First-principles data

YMnSi in P4/nmm was studied in DFT (PBEsol), where its calculated E_gap equals 0.00 eV.
CaY2Cu3 in P4/mmm was studied in DFT (r2SCAN), where its shear modulus equals 31.1 GPa, its modulus of elasticity in tension equals 79.5 GPa, its Poisson ratio equals 0.28, its mass per unit volume equals 5.32 g/cc, its incompressibility K equals 59.8 GPa and its universal anisotropy equals 0.05.
Within DFT (r2SCAN), Sc2MoMn in P4mm is found to have a saturation magnetisation μ_0M_s of 0.26 T and a spin polarization at the Fermi level of -17 %.
The (0001) surface of Fe3Ni in R-3m (4.0 Å film) was studied in hybrid DFT (HSE06), where its net spin moment equals 2.50 μ_B/atom.